r²SCAN+rVV10 predicts that Cu₂PtF₆ (space group C2/c) has an energy above the convex hull of 97 meV atom⁻¹, an E_coh per atom of 3.76 eV atom⁻¹, a density of states at the Fermi level of 0.36 per eV per atom, an unrenormalised electronic heat capacity coefficient of 7.65 mJ/(mol K²), a ρ of 6.52 g/cm³ and a SOC-corrected formation energy of -1.579 eV atom⁻¹.
r²SCAN+rVV10 predicts that Ca₂YSe₃ (space group Immm) has an energy above the convex hull of 20 meV atom⁻¹, an E_coh per atom of 5.03 eV atom⁻¹, a density of states at the Fermi level of 0.30 per eV per atom, an unrenormalised electronic heat capacity coefficient of 4.20 mJ/(mol K²) and a ρ of 4.54 g/cm³.
r2SCAN predicts that Ba2CaAlSn2 (space group Ibam) has an energy above the convex hull of 107 meV atom⁻¹, an E_coh per atom of 3.32 eV atom⁻¹, a density of states at the Fermi level of 0.52 per eV per atom, an unrenormalised electronic heat capacity coefficient of 7.32 mJ/(mol K²), a ρ of 4.57 g/cm³ and a SOC-corrected formation energy of -0.614 eV atom⁻¹.
r2SCAN gives Ca3RuO6 (space group R-3) an energy above the convex hull of 10 meV atom⁻¹, an E_coh per atom of 5.37 eV atom⁻¹, a density of states at the Fermi level of 0.48 per eV per atom, an unrenormalised electronic heat capacity coefficient of 11.4 mJ/(mol K²) and a ρ of 3.86 g/cm³.
r2SCAN predicts that BaCo₂Ga₆Al₃ (space group P6/mmm) has an energy above the convex hull of 24 meV atom⁻¹, an E_coh per atom of 3.66 eV atom⁻¹, a density of states at the Fermi level of 0.12 per eV per atom, an unrenormalised electronic heat capacity coefficient of 3.5 mJ/(mol K²) and a ρ of 6.04 g/cm³.
r2SCAN gives Sc₄Pd₂AuZn (space group R-3m) an energy above the convex hull of 16 meV atom⁻¹, an E_coh per atom of 4.41 eV atom⁻¹, a density of states at the Fermi level of 0.63 per eV per atom, an unrenormalised electronic heat capacity coefficient of 12.00 mJ/(mol K²), a ρ of 7.38 g/cm³ and a SOC-corrected formation energy of -0.773 eV atom⁻¹.
r2SCAN predicts that Y₂RuIrGa (space group Imm2) has an energy above the convex hull of 0.0 meV atom⁻¹, an E_coh per atom of 5.63 eV atom⁻¹, a density of states at the Fermi level of 0.52 per eV per atom, an unrenormalised electronic heat capacity coefficient of 6.10 mJ/(mol K²), a ρ of 8.98 g/cm³ and a SOC-corrected formation energy of -0.728 eV atom⁻¹.
r2SCAN predicts that Mg₃Rh₃Zn (space group Cmmm) has an energy above the convex hull of 45 meV atom⁻¹, an E_coh per atom of 3.70 eV atom⁻¹, a density of states at the Fermi level of 0.38 per eV per atom, an unrenormalised electronic heat capacity coefficient of 6.30 mJ/(mol K²) and a ρ of 6.56 g/cm³.
r2SCAN predicts that AgAu₆Sn₂ (space group C2/m) has an energy above the convex hull of 118 meV atom⁻¹, an E_coh per atom of 3.29 eV atom⁻¹, a density of states at the Fermi level of 0.32 per eV per atom, an unrenormalised electronic heat capacity coefficient of 6.84 mJ/(mol K²), a ρ of 14.09 g/cm³ and a SOC-corrected formation energy of 0.041 eV atom⁻¹.
r2SCAN gives Y₃Al₃Ge₂ (space group Cmcm) an energy above the convex hull of 85 meV atom⁻¹, an E_coh per atom of 4.51 eV atom⁻¹, a density of states at the Fermi level of 0.39 per eV per atom, an unrenormalised electronic heat capacity coefficient of 7.36 mJ/(mol K²) and a ρ of 4.65 g/cm³.
r2SCAN predicts that La2NiZn7 (space group P-4m2) has an energy above the convex hull of 50 meV atom⁻¹, an E_coh per atom of 2.61 eV atom⁻¹, a density of states at the Fermi level of 0.67 per eV per atom, an unrenormalised electronic heat capacity coefficient of 15.7 mJ/(mol K²) and a ρ of 7.02 g/cm³.
r²SCAN+rVV10 gives ReOBr₄ (space group I4/m) an energy above the convex hull of 0.0 meV atom⁻¹, an E_coh per atom of 3.47 eV atom⁻¹, a density of states at the Fermi level of 0.35 per eV per atom, an unrenormalised electronic heat capacity coefficient of 4.98 mJ/(mol K²), a ρ of 5.66 g/cm³ and a SOC-corrected formation energy of -0.667 eV atom⁻¹.
r2SCAN gives Y₆Al₂ON (space group Fm-3m) an energy above the convex hull of 0.0 meV atom⁻¹, an E_coh per atom of 5.24 eV atom⁻¹, a density of states at the Fermi level of 0.48 per eV per atom, an unrenormalised electronic heat capacity coefficient of 11.3 mJ/(mol K²) and a ρ of 4.81 g/cm³.
r2SCAN predicts that LaTiAs (space group P4/nmm) has an energy above the convex hull of 140 meV atom⁻¹, an E_coh per atom of 4.91 eV atom⁻¹, a density of states at the Fermi level of 0.48 per eV per atom, an unrenormalised electronic heat capacity coefficient of 3.42 mJ/(mol K²) and a ρ of 6.29 g/cm³.
r2SCAN gives ScRh₄B₄ (space group P4₂/nmc) an energy above the convex hull of 40 meV atom⁻¹, an E_coh per atom of 6.20 eV atom⁻¹, a density of states at the Fermi level of 0.48 per eV per atom, an unrenormalised electronic heat capacity coefficient of 10.08 mJ/(mol K²) and a ρ of 8.21 g/cm³.
r2SCAN predicts that Y₃PdCu₂ (space group P4/mmm) has an energy above the convex hull of 34 meV atom⁻¹, an E_coh per atom of 4.48 eV atom⁻¹, a density of states at the Fermi level of 0.68 per eV per atom, an unrenormalised electronic heat capacity coefficient of 9.66 mJ/(mol K²) and a ρ of 6.60 g/cm³.
r2SCAN predicts that Hf₃TiFe₈ (space group R3m) has an energy above the convex hull of 1 meV atom⁻¹, an E_coh per atom of 5.34 eV atom⁻¹, a density of states at the Fermi level of 0.53 per eV per atom, an unrenormalised electronic heat capacity coefficient of 14.9 mJ/(mol K²), a ρ of 10.04 g/cm³ and a SOC-corrected formation energy of -0.250 eV atom⁻¹.
r2SCAN gives La4Ag3Au (space group P4/mmm) an energy above the convex hull of 21 meV atom⁻¹, an E_coh per atom of 3.88 eV atom⁻¹, a density of states at the Fermi level of 0.77 per eV per atom, an unrenormalised electronic heat capacity coefficient of 14.48 mJ/(mol K²), a ρ of 8.10 g/cm³ and a SOC-corrected formation energy of -0.414 eV atom⁻¹.
r2SCAN gives MnCoP₆ (space group C2/m) an energy above the convex hull of 63 meV atom⁻¹, an E_coh per atom of 3.92 eV atom⁻¹, a density of states at the Fermi level of 0.30 per eV per atom, an unrenormalised electronic heat capacity coefficient of 5.76 mJ/(mol K²) and a ρ of 4.15 g/cm³.
r2SCAN predicts that Sr₂Cu₃AuSn₄ (space group P-4m2) has an energy above the convex hull of 30 meV atom⁻¹, an E_coh per atom of 3.58 eV atom⁻¹, a density of states at the Fermi level of 0.37 per eV per atom, an unrenormalised electronic heat capacity coefficient of 8.8 mJ/(mol K²), a ρ of 7.56 g/cm³ and a SOC-corrected formation energy of -0.408 eV atom⁻¹.
r2SCAN predicts that CmAsS (space group P21/m) has an energy above the convex hull of 0.0 meV atom⁻¹, an E_coh per atom of 4.90 eV atom⁻¹, a density of states at the Fermi level of 0.006 per eV per atom, an unrenormalised electronic heat capacity coefficient of 0.016 ×10⁻⁴ k_B/K per atom, a ρ of 8.97 g/cm³ and a total moment μ_tot of 0.00 μB per formula unit.
r2SCAN predicts that La₃PdPt₂In₃ (space group P-62m) has an energy above the convex hull of 0.0 meV atom⁻¹, an E_coh per atom of 4.88 eV atom⁻¹, a density of states at the Fermi level of 0.82 per eV per atom, an unrenormalised electronic heat capacity coefficient of 17.46 mJ/(mol K²), a ρ of 9.65 g/cm³ and a SOC-corrected formation energy of -1.036 eV atom⁻¹.
r²SCAN+rVV10 gives PtHg₄Cl₂ (space group I4/mmm) an energy above the convex hull of 102 meV atom⁻¹, an E_coh per atom of 2.04 eV atom⁻¹, a density of states at the Fermi level of 0.13 per eV per atom, an unrenormalised electronic heat capacity coefficient of 2.17 mJ/(mol K²), a ρ of 8.94 g/cm³ and a SOC-corrected formation energy of -0.350 eV atom⁻¹.
r2SCAN predicts that Mg₂Zn₃Ga₈ (space group C2/m) has an energy above the convex hull of 81 meV atom⁻¹, an E_coh per atom of 2.35 eV atom⁻¹, a density of states at the Fermi level of 0.25 per eV per atom, an unrenormalised electronic heat capacity coefficient of 7.5 mJ/(mol K²) and a ρ of 5.56 g/cm³.